Calculated properties

ZnIn2SnN4 (space group Pc) by r2SCAN => unit-cell volume 232.0 Å³, number of formula units Z 2
LaCuOTe (space group P4/nmm) by r2SCAN => unit-cell volume 163.5 Å³, number of atoms in the cell 8